Computed values

Crystal & Space group & Method & Remark & Result \\
\hline
AgLa$_5$ & P4/mmm, No. 123 & PET-OMat-S (machine-learned potential) & - & unit-cell volume 203.0 Å³; number of formula units Z 1; volume per atom 33.84 Å³ \\
W3MoO12 & Pmm2 & GGA-PBEsol & - & conventional cell volume 222.4 Å³; number of atoms in the cell 16; volume per atom 13.90 Å³ \\
ScAl2N3 & Cmc21 & HSE & - & cell volume V (Z = 4) 275.3 Å³ \\
GaSc$_3$N$_2$ & P6$_3$/mmc, No. 194 & r2SCANh & - & cell volume 170.4 Å³; number of atoms in the cell 12 \\
brookite TiO$_2$ & Pbca, No. 61 & GGA-PBE & - & unit cell volume (Z = 8) 263.8 Å³ \\
Au$_3$CuHf$_4$Ge$_8$ & I$\bar{4}$2m, No. 121 & r²SCAN & - & unit cell volume (32 atoms) 555.3 Å³; volume per atom 17.35 Å³ \\
Zn$_4$Sr$_2$Ba & Immm, No. 71 & r²SCAN & - & conventional cell volume 421.0 Å³; number of atoms in the cell 14; volume per atom 30.07 Å³ \\
Ti2RhSi2 & P4/mbm & r2SCAN+D3(BJ)-ATM & - & unit cell volume 143.8 Å³; number of formula units Z 2; volume per atom 14.38 Å³ \\
CrOF & Pmmn, No. 59 & r2SCAN+U+rVV10 & - & cell volume 64.20 Å³; number of formula units Z 2 \\
Ga6BSb7 & R3m & GGA-PBE & - & conventional cell volume (hexagonal axes) 1189 Å³; number of atoms in the cell 42; volume per atom 28.31 Å³ \\
ZrTiSr$_2$O$_6$ & P4/mmm, No. 123 & MACE-MPA-0 (machine-learned potential) & - & volume of the conventional unit cell 134.9 Å³; number of formula units Z 1 \\
FeBiO$_3$ & R3m, No. 160 & MACE-MPA-0 (machine-learned potential) & - & unit cell volume (hexagonal axes) 205.5 Å³; number of formula units Z 3 \\
PbBa$_2$B$_2$S$_6$ & C2/m, No. 12 & r2SCAN+rVV10 & - & cell volume 540.8 Å³; number of atoms in the cell 22 \\
A15 PbV$_3$ & Pm$\bar{3}$n, No. 223 & rVV10 & - & unit cell volume 128.6 Å³; number of formula units Z 2 \\
Sn$_3$La$_6$N$_2$ & I4/mmm, No. 139 & GGA-PBEsol & - & cell volume V (Z = 2) 630.9 Å³ \\
SiSe$_2$ & I$\bar{4}$2d, No. 122 & GGA-PBEsol & - & unit cell volume (12 atoms) 304.8 Å³; volume per atom 25.40 Å³ \\
Mn$_{20}$W$_3$C$_6$ & R$\bar{3}$m, No. 166 & r²SCAN & - & unit cell volume (hexagonal axes) 937.9 Å³; number of atoms in the cell 87 \\
Ta$_2$AsP & Cm, No. 8 & rev-vdW-DF2 & - & unit cell volume 266.6 Å³; number of atoms in the cell 16 \\
C18H10Cl2O2S2 & P21/c & rVV10 & - & unit cell volume 743.8 Å³; number of formula units Z 2 \\
Na$_3$ScI$_2$Br$_4$ & C2/c & r2SCAN+rVV10 & - & unit cell volume 1258 Å³; number of formula units Z 4 \\
GeSb$_2$S$_4$ & I$\bar{4}$m2, No. 119 & AM05 & - & unit cell volume 315.8 Å³; number of formula units Z 2; volume per atom 22.56 Å³ \\
Al3PAs2 & I-4m2 & GFN1-xTB (tight binding) & - & conventional cell volume 258.3 Å³; number of atoms in the cell 12 \\
Sr2ZrRuO6 & I4/m & GGA-PBEsol & - & conventional cell volume 256.5 Å³; number of atoms in the cell 20 \\
CdZnSiF$_8$ & Cm, No. 8 & GGA-PBEsol & - & cell volume V 252.1 Å³; number of atoms in the cell 22 \\
Nb$_2$TiZrN$_4$ & P3m1, No. 156 & r²SCAN & - & cell volume 85.62 Å³; number of formula units Z 1; volume per atom 10.70 Å³ \\
CoCdO$_2$ & P$\bar{4}$m2, No. 115 & RPBE & not the ground state & cell volume (Z = 1) 58.81 Å³; volume per atom 14.70 Å³ \\
WCu$_4$O$_5$ & P4$_2$/mcm, No. 132 & r²SCAN & - & volume of the unit cell (20 atoms) 256.8 Å³; volume per atom 12.84 Å³ \\
Zr4N2SbS & P-6m2 & TM & - & cell volume (8 atoms) 127.9 Å³ \\
InZnAgCu & F$\bar{4}$3m, No. 216 & GGA-PBEsol & - & cell volume (Z = 4) 253.7 Å³; volume per atom 15.86 Å³ \\
TiSnSr$_2$O$_6$ & P4/mmm, No. 123 & rigid-ion Morse (force field) & - & unit-cell volume 127.5 Å³; number of atoms in the cell 10 \\
Ti$_6$CO$_2$ & P$\bar{3}$1m, No. 162 & r²SCAN & - & cell volume (Z = 1) 111.3 Å³ \\
SnGeO$_2$ & P4/nmm, No. 129 & rev-vdW-DF2 & - & unit-cell volume 129.1 Å³; number of atoms in the cell 8 \\